First-principles data

- Cr2Si5O12 (P-1): r²SCAN+U conventional cell volume 542.3 Å³, number of atoms in the cell 38
- SiGe2 (C2221): r²SCAN conventional cell volume 479.2 Å³, number of formula units Z 8, volume per atom 19.97 Å³
- IrAs2 (Fdd2): r²SCAN conventional cell volume 850.6 Å³, number of atoms in the cell 48
- CdAlSbTe (Pmn21): r²SCAN+rVV10 conventional cell volume 252.5 Å³, number of atoms in the cell 8, volume per atom 31.56 Å³
- Al5In3O12 (P1): MACE-MPA-0+D3(BJ) (machine-learned potential) conventional cell volume 192.5 Å³, number of formula units Z 1, volume per atom 9.625 Å³
- Mg4ZnGa (P4/mmm): r²SCAN conventional cell volume (6 atoms) 116.7 Å³, volume per atom 19.46 Å³
- CsMg2(BF4)5 (R3m): r²SCAN conventional cell volume (hexagonal axes, Z = 3) 1130 Å³, volume per atom 13.45 Å³
- K2CuVSe4 (Fddd): PET-OMat-S (machine-learned potential) conventional cell volume 1823 Å³, number of atoms in the cell 64, volume per atom 28.49 Å³
- Sb2Te (Cmcm): r²SCAN+rVV10 conventional cell volume 363.2 Å³, number of atoms in the cell 12
- C40 NbSi2 (P6222): PET-MAD (a learned potential that was trained on r²SCAN), at its own relaxed structure and not DFT's conventional cell volume (Z = 3) 130.3 Å³
- LaCo2In2B (P4/mmm): GGA-PBEsol conventional cell volume 101.0 Å³, number of atoms in the cell 6
- PtPdGe2 (Pmn21): GGA-PBE conventional cell volume (8 atoms) 133.6 Å³
- Ba2Zn2PSbF2 (P4mm): LDA conventional cell volume (8 atoms) 166.3 Å³
- HfZrTiGeO8 (I-4): MACE-MPA-0 (machine-learned potential) conventional cell volume (24 atoms) 261.6 Å³
- Sn2PN3 (P21): GGA-PBEsol conventional cell volume 162.9 Å³, number of formula units Z 2
- YPt3H3 (P63/mmc): r²SCAN conventional cell volume (14 atoms) 161.1 Å³, volume per atom 11.51 Å³
- Mo4Co2CuNi (Pmm2): GGA-PBEsol conventional cell volume (16 atoms) 203.6 Å³
- Ca2SnPb3Te6 (C2): LDA conventional cell volume 754.6 Å³, number of atoms in the cell 24
- Ca3Ta6O11 (P-3m1): r²SCAN+rVV10 conventional cell volume 261.0 Å³, number of atoms in the cell 20, volume per atom 13.05 Å³
- CaHfN2 (R-3m): r²SCAN conventional cell volume (hexagonal axes) 156.0 Å³, number of formula units Z 3
- Cs2KWF6 (Fm-3m): GGA-PBEsol conventional cell volume (Z = 4) 762.6 Å³
- GeTiO3 (P4mm): LAK conventional cell volume (Z = 1) 66.00 Å³, volume per atom 13.20 Å³
- CoGe (P63/mmc): SevenNet-0 (machine-learned potential) (remark: doubtful: it relaxed to a cell whose proportions differ from the given one's by over 8%) conventional cell volume 54.73 Å³, number of atoms in the cell 4
- YScAl2O6 (P-3m1): LDA conventional cell volume (10 atoms) 107.4 Å³, volume per atom 10.74 Å³